| crystal | symmetry | system | theory | remark | result |
|---|---|---|---|---|---|
| K₄Zn₃PdF₁₂ | Im-3m, cubic | - | DFT (r2SCAN) | - | net magnetic moment μ 0.00 μB/atom |
| ThRhSb | F-43m, cubic | - | DFT (r2SCAN) | - | max. principal κ_L (300 K, BTE, r2SCAN) 3.80 W/m·K |
| (110)-oriented Ti₄IrRh surface | P4/mmm, tetragonal | film 8.6 angstroms in thickness | MGGAC | - | computed E_g 0.00 eV |
| sillenite-type Bi₁₂GeO₂₀(110) with a SiO₂(100) (P4₁2₁2) overlayer | - | - | r2SCAN+rVV10 | - | shortest film–substrate distance 1.63 angstrom; interface dipole 2.56 eV |
| Ca₄LaSe₅ | I4/mmm, tetragonal | - | r2SCAN+rVV10 | - | Ca 3d PDOS at E_F (states/eV/Ca atom) 0.12; La 5d PDOS at E_F (states/eV/La atom) 0.86; La 4f PDOS at E_F (states/eV/La atom) 0.12; Se 4p PDOS at E_F (states/eV/Se atom) 0.022 |
| Na₃Bi (trisodium bismuthide) | Fm-3m, cubic | conduction electrons | r2SCAN + spin-orbit coupling | The undoped crystal's own electrons and holes change the coefficient by 10 μV/K or more up to 10¹⁸ per cm³ at 300 K, up to 10¹⁸ at 600 K and up to 10¹⁹ at 900 K, and the second set's often at heavier doping and lower temperature too. Those values hang on the gap, and on giving electrons and holes the same relaxation time. r2SCAN can close a real gap. HSE06 gives these bands no gap | thermoelectric power at 900 K and a carrier density of 1e+18 cm⁻³ -86 μV/K; thermoelectric power at 900 K and a carrier density of 1e+19 cm⁻³ -111 μV/K; thermoelectric power at 900 K and a carrier density of 1e+20 cm⁻³ -131 μV/K |
| monoclinic zirconium(IV) oxide | P2₁/c, monoclinic | H–O defect pair (Hᵢ–Oᵢ) | DFT (r2SCAN) | - | association energy for Hᵢ⁺ + Oᵢ⁰ → (Hᵢ-Oᵢ)⁺ (> 0 is attractive) 0.18 eV; association energy for Hᵢ⁺ + Oᵢ²⁻ → (Hᵢ-Oᵢ)⁻ (> 0 is attractive) 0.94 eV; association energy for Hᵢ⁻ + Oᵢ²⁻ → (Hᵢ-Oᵢ)³⁻ (> 0 is attractive) -0.20 eV |
| V₂CrNi₉ | P4/mmm, tetragonal | - | DFT (r2SCAN) | - | colour parameter L* 86; CIELAB a* 0.00; b* -1; CIE 1976 a,b chroma 1 |
| K₃CdCr₂Cl₉ | P-3m1, trigonal | - | r2SCAN+U+rVV10 | - | spontaneous magnetization 0.25 T; P(E_F) 100 % |
| CO₂ (carbon dioxide) | P4₂/mnm, tetragonal | at a pressure of 2 GPa | SevenNet-0+D3(BJ) (machine-learned potential) | doubtful: it relaxed to a cell whose proportions differ from the given one's by over 8% | lowest optical phonon frequency at Γ (imaginary shown as negative) 101.1 cm^-1 |
| KYHfTiO₆ | F-43m, cubic | at a pressure of 8 GPa | vdW-DF | - | harmonic mean of the directional hole effective masses 1.200 m₀ |
| Cu6Au2Ge | P2/m | - | DFT (r2SCAN) | - | Cu–Ge nearest-neighbor distance 2.37 angstrom; closest Cu–Cu contact distance 2.47 angstrom; Cu–Au nearest-neighbor distance 2.63 angstrom |